Calculations on Er(10-10) deposited on SrGa4O7(100) with r²SCAN+rVV10 yield a closest atomic contact across the interface of 2.06 Å and a potential step due to the interface dipole of -2.06 eV. With r²SCAN, we obtain for Nb3V8W (#156) an elastic stiffness C11 of 310 GPa, an elastic stiffness C12 of 156 GPa, an elastic stiffness C13 of 164 GPa, an elastic stiffness C33 of 286 GPa, an elastic stiffness C44 of 57.8 GPa and an elastic stiffness C14 of -1.4 GPa. Calculations on LaRhPdP2 (#129) with r²SCAN yield an elastic stiffness C11 of 234 GPa, an elastic stiffness C12 of 95.3 GPa, an elastic stiffness C13 of 106 GPa, an elastic stiffness C33 of 238 GPa, an elastic stiffness C44 of 76.7 GPa and an elastic stiffness C66 of 50.4 GPa. Calculations on SrAg2GaIn (#44) with PET-OMAD-S (machine-learned potential) (remark: doubtful: it relaxed to a cell whose proportions differ from the given one's by over 8%) yield a formation energy of -0.3 eV per atom. Calculations on a-SiO1.85N0.1 with a learned potential yield a mass density ρm of 2.272 g/cm3, a total atomic number density of 68.33 atoms/nm³ and a mean coordination of the cations of 3.999. With r²SCAN, we obtain for Cs (Im-3m) a Cs–Cs nearest-neighbor distance of 5.43 Å. Calculations on rubidium-intercalated graphite (RbC8) with HSE06+D3 yield a θD of 776 K. Experiment gives RbC8 (Fddd) a Debye temperature of 361.9 K (calorimetric, low-temperature calorimetry). Calculations on Hf5Ga6 (#65) with r²SCAN yield a Ga–Ga nearest-neighbor distance of 2.32 Å and a shortest Hf–Ga bond length of 2.75 Å. Calculations on platinum sesquisulfide (Pt2S3) (#166) (at 600 K) with r²SCAN+rVV10 yield a third-order anharmonic force in classically sampled thermal configurations as a percent of the harmonic force of 21, a percentage share of four-phonon interactions in the scattering of heat-conducting phonons of 12 and a Wigner coherence term as a percentage of total κL of 1. With LDA, we obtain for GaAlB2Sb4 (Pmm2) (+3% biaxial strain in the (001) plane) (remark: without LO-TO splitting) an ω_max(Γ) of 505 cm-1. With MS2, we obtain for hcp thulium (#194) a cell parameter a of 3.507 Å and a c-axis lattice parameter of 5.436 Å. In the lab, it shows a = 3.538, c = 5.554 Å (α, 298 K). With r²SCAN, we obtain for La2Ir4ZnGa3 (P-4m2) a formation energy of -0.8 eV per atom. With HSE06 + spin-orbit coupling, we obtain for palladium diarsenide (PdAs2) (#205) a σ/τ at zero doping and T = 300 K of 64 ×10¹⁸ per Ω m s, a σ/τ at zero doping and T = 600 K of 71 ×10¹⁸ per Ω m s and a σ/τ at zero doping and T = 900 K of 83 ×10¹⁸ per Ω m s. With r²SCAN, we obtain for ScMg2Pd2 (#12) a shear modulus of elasticity of 31.2 GPa, a modulus of elasticity of 83.9 GPa, a Poisson's coefficient ν of 0.34, a D_calc of 5.80 g/cm3, an inverse volume compressibility of 88.1 GPa and a universal anisotropy index (5G_V/GR + KV/KR − 6) of 4.3. Calculations on La2Ni4InSi3 (#115) with MACE-MPA-0 (machine-learned potential) yield a C44 of 47.51 GPa, a Poisson's ratio (Voigt–Reuss–Hill average) of 0.320, a polycrystalline longitudinal elastic wave velocity vl of 4.733 km/s, a speed of sound (shear waves, polycrystal) of 2.436 km/s and a Debye characteristic temperature from elastic data of 313.5 K. With r²SCAN, we obtain for KCuMnSe3 (#11) a μ_Cu of -0.07 μB and a μ_Mn of 3.56 μB. With r²SCAN, we obtain for ordered CdGe0.5Si0.5P2 (#82) (remark: without LO-TO splitting) an ω_max(Γ) of 463 cm-1. Calculations on a hexagonal Fe3Sn(21-30) slab with r²SCAN yield a surface formation energy of 1.4 J m-2. Calculations on tin ditelluride (SnTe2) (#164) with rVV10 (remark: without LO-TO splitting) yield an ω_max(Γ) of 128 cm-1. Calculations on RhPtBi2 (#6) with r²SCAN yield a density of states at the Fermi energy of 0.45 per eV per atom. With r²SCAN, we obtain for Ag4SiS4 (#5) an energy above hull (E_hull) of 87 meV per atom, a cohesive energy Ec of 3.39 eV per atom and a D_calc of 5.26 g/cm3. With r²SCAN, we obtain for Sc2Hf2Rh3 (#166) an absorption cross section per unit volume of a small sphere in water from 400 to 700 nm of 17 μm²/μm³ and an absorption cross section per unit volume of a small sphere in water from 700 to 1350 nm of 5.1 μm²/μm³. Calculations on Li3Tm2ScSe6 (C2/m) with r²SCAN yield a formation energy of -1.9 eV per atom. With PET-OMAD-S (machine-learned potential), we obtain for NaYW2O8 (#82) a polycrystalline shear modulus in the Voigt-Reuss-Hill approximation of 21.16 GPa, a Hill-averaged Young's modulus of 58.45 GPa, a C11 of 143.5 GPa, a C12 of 70.50 GPa, a C13 of 46.11 GPa and a C33 of 129.7 GPa. With r²SCAN+rVV10 with HSE06 band edges, we obtain for N on Se's site in Ga2TeSe4 (I4/m) (remark: further charges may be stable) an unpaired electron count at charge 0 of 1 and an unpaired electron count at charge -1 of 0.00. Calculations on K2BaUTe4 (#10) with r²SCAN+rVV10 shifted to the HSE06 gap yield a n at 589 nm along the indicatrix axis 33° from the crystallographic c axis of 2.36, a refractive index at 589 nm for light polarized at 15° to a of 2.67 and a RI at 589 nm (along b) of 2.69. Calculations on V8W3Al (#160) with r²SCAN yield a zz component of the Al electric-field-gradient tensor in its principal axis system of 0.17 ×10²¹ V/m², an EFG asymmetry (Al) of 0.00, an Al quadrupolar coupling constant CQ (absolute value) of 0.598 MHz and a highest nuclear quadrupole resonance frequency of aluminum of 0.179 MHz. Calculations on NiTiTaO6 (P42nm) with r²SCAN+U and HSE06 yield an elastic stiffness C11 of 254 GPa, an elastic stiffness C12 of 180 GPa, an elastic stiffness C13 of 142 GPa, an elastic stiffness C33 of 456 GPa, an elastic stiffness C44 of 70.3 GPa and an elastic stiffness C66 of 196 GPa. Calculations on Au4AgSn3 (#25) with r²SCAN (remark: doubtful: two programs disagree under PBEsol) yield a b of 5.656 Å and a c-axis lattice parameter of 7.276 Å. Calculations on LaAuZn2Al (#44) with r²SCAN yield a CIELAB lightness L* of 79, a CIELAB a* (+ red, − green) of -2, a CIE b* of 3 and a CIELAB chroma C* of 4. With r²SCAN, we obtain for Si2S3O (C2) a V/N of 21 Å3/atom. Calculations on Ba2CuZrTe5 (#36) with r²SCAN+rVV10 yield a total DOS at the Fermi energy calculated with SOC of 0.36 per eV per atom.